Calculated properties

- Ba2TiReO6 (space group R-3m): DFT-r2SCAN net moment 0.00 μB/formula unit
- Heusler Ni₂ZrAl: PBE0 net moment 0.00 μB/formula unit
- Mg₃MoO₆ (space group R3, No. 146): DFT-r2SCAN net moment 0.00 μB/formula unit
- Sc₃B₄ (space group R3̄m, No. 166): r2SCAN+rVV10 net moment 0.00 μB/formula unit